r²SCAN+rVV10 predicts that Ba<sub>2</sub>PdGe (R3m, #160) has a shear modulus μ of 6.0 GPa, an elastic modulus (E) of 16.1 GPa, a Poisson's coefficient ν of 0.35, a density ρ of 4.90 g/cm3, an incompressibility K of 15.7 GPa and an elastic anisotropy (universal index) of 9.5. SevenNet-l3i5 (machine-learned potential) predicts that YPt<sub>2</sub>NiGa<sub>4</sub> (R-3m, #166) has a polycrystalline shear modulus in the Voigt-Reuss-Hill approximation of 20.70 GPa, an aggregate Young's modulus Y (VRH) of 58.74 GPa, an elastic constant C<sub>11</sub> of 169.3 GPa, an elastic constant C<sub>12</sub> of 121.9 GPa, an elastic constant C<sub>13</sub> of 96.32 GPa and an elastic constant C<sub>33</sub> of 136.1 GPa. r²SCAN shifted to the HSE06 gap gives K2SiO2S (P-1) an E<sub>onset</sub> (direct absorption, α = 1/μm) of 5.15 eV, a computed absorption edge offset above E<sub>g</sub> of 0.37 eV, an E<sub>onset</sub> (direct absorption, α = 10/μm) of 6.39 eV, a direct absorption coefficient at 589 nm of 0.00 per μm and a η<sub>max</sub> of an ideal 0.5 μm thick solar cell (direct transitions only) of 0.0 %. r2SCAN meta-GGA predicts that Sr<sub>2</sub>ZnIn<sub>4</sub>Ga<sub>3</sub> (P-4m2, #115) has a principal component of the electric field gradient at the strontium site of 1.89 ×10²¹ V/m², an EFG asymmetry parameter η at the Sr site of 0.60, an absolute value of the nuclear quadrupole coupling constant of strontium of 14.0 MHz, a maximum strontium nuclear quadrupole resonance (NQR) frequency of 2.26 MHz, a principal component of the electric field gradient at the zinc site of -4.33 ×10²¹ V/m² and an EFG asymmetry parameter η at the Zn site of 0.00. r2SCAN meta-GGA predicts that the (310) surface of YNi4Ge2 (P42/mnm) (no spin) has a vacuum work function of 4.05 eV. RS-DDH gives LuSbI<sub>6</sub> (C2, #5) (biaxially strained by +2% in the (001) plane) a computed smallest valence-to-conduction band gap at the same k-point of 3.599 eV. r2SCAN meta-GGA gives NiIr<sub>4</sub> (I4/m, #87) a principal component of the electric field gradient at the nickel site of 0.41 ×10²¹ V/m², an EFG asymmetry parameter η at the Ni site of 0.00, an absolute value of the nuclear quadrupole coupling constant of nickel of 1.61 MHz and a maximum nickel nuclear quadrupole resonance (NQR) frequency of 0.807 MHz. r²SCAN+rVV10 predicts that Cs<sub>2</sub>CuBr<sub>3</sub>Cl (Immm, #71) has a net magnetic moment μ of 0.14 μB/atom. r2SCAN meta-GGA gives Pm<sub>2</sub>O<sub>3</sub> (P-3m1, #164) a Frohlich constant for electrons of 2.34, an electron polaron binding energy of 153 meV, a conduction-band polaron mass of 1.2 m0, a Fröhlich electron-phonon coupling parameter for holes of 3.13, a binding energy of the hole polaron of 207 meV and an effective mass of the hole polaron of 2.7 m0. r²SCAN+rVV10 predicts that orthorhombic BaPdS<sub>2</sub> (110) grown on tetragonal CdZnTe<sub>2</sub> (100) [zincblende (110)] has an interfacial work of separation of 0.496 J m⁻², a closest atomic contact across the interface of 2.60 Å and an interfacial dipole shift of -1.70 eV. r²SCAN shifted to the HSE06 gap gives Fr<sub>2</sub>BiF<sub>6</sub> (P-3m1, #164) a long-wavelength limit of the optical refractive index n<sub>∞</sub> of 1.63, an ε<sub>∞</sub> of 2.66, a refractive index n (λ = 589 nm) of 1.66 and a static electronic birefringence of 0.018. r²SCAN+rVV10 predicts that C8H12N2O8Zn (P21/c) has a bulk elastic modulus of 24 GPa. r2SCAN meta-GGA predicts that K<sub>2</sub>Sm<sub>2</sub>IrO<sub>7</sub> (R-3c, #167) has a maximum phonon wavenumber of 708 cm^-1, a DOS-weighted average phonon frequency ω<sub>av</sub> of 297 cm^-1, a first-moment Debye temperature of 570 K, a width of the widest forbidden frequency range between phonon bands of 53 cm^-1, a vibrational zero-point energy of 55.3 meV per atom and an isochoric specific heat capacity (298 K) of 0.358 J g⁻¹ K⁻¹. r2SCAN meta-GGA predicts that Hf<sub>6</sub>BSb<sub>2</sub> (P-62m, #189) has a volume-normalised absorption cross-section of a small spherical particle in water over 400–700 nm of 15 μm²/μm³ and a volume-normalised absorption cross-section of a small spherical particle in water over 700–1350 nm of 3.7 μm²/μm³. r2SCAN meta-GGA gives V<sub>4</sub>GePN<sub>2</sub> (P-6m2, #187) a net magnetic moment μ of 0.00 μB/atom. r2SCAN meta-GGA predicts that Sr(BrO<sub>3</sub>)<sub>2</sub> (Cc, #9) has a powder SHG coefficient of 1.54 pm/V, a maximum SHG coefficient d for parallel pump and harmonic polarizations of 2.90 pm/V and a Miller's delta of 0.229 pm/V. PBEsol + spin-orbit coupling predicts that YScAu<sub>4</sub> (P4/mmm, #123) has an a-axis plasma energy of 4.5 eV and an ω<sub>p</sub> (E ∥ c) of 3.7 eV. r2SCAN meta-GGA predicts that TlPt(PO<sub>4</sub>)<sub>2</sub> (R-3, #148) has a net magnetic moment μ of 0.08 μB/atom. DD-RSH-CAM predicts that B on Si's site in SiSe2 (I4/mcm) has an acceptor ionization energy (0/-1) of 1.22 eV and a (0/-1) defect level below the bottom of the conduction band of 2.06 eV. r2SCAN meta-GGA gives W<sub>3</sub>VSi<sub>2</sub>C<sub>6</sub> (P3m1, #156) (at 2.5 GPa) a volumetric change of -1.058 %. r2SCAN meta-GGA predicts that InIrSe<sub>3</sub> (R-3, #148) has a mean atomic volume of 22.4 Å³ per atom. r2SCAN meta-GGA predicts that Ni<sub>4</sub>AgCu (Amm2, #38) has a polycrystalline longitudinal sound velocity of 5.044 km/s, a speed of sound (shear waves, polycrystal) of 2.380 km/s and a Debye temperature from elastic wave velocities of 349.8 K. r2SCAN meta-GGA predicts that Rb3AcV2O8 (P-3m1) has a ΔH<sub>f</sub> of -2.75 eV/atom. r²SCAN+U gives Ni<sub>2</sub>NbBO<sub>6</sub> (Pnma, #62) (at 300 kelvin) a lattice component of thermal conductivity (κ<sub>l</sub>) of 9.5 W m⁻¹ K⁻¹, a κ<sub>L</sub> (isotopically pure) of 9.7 W m⁻¹ K⁻¹, a κ<sub>lat</sub> (grain size 100 nm) of 5.4 W m⁻¹ K⁻¹, a lattice thermal diffusivity α<sub>L</sub> of 3.3 mm²/s, a C<sub>V</sub> of 2.90 MJ/(m³ K) and a heat-capacity-weighted phonon–phonon linewidth in per cent of frequency of 1.4.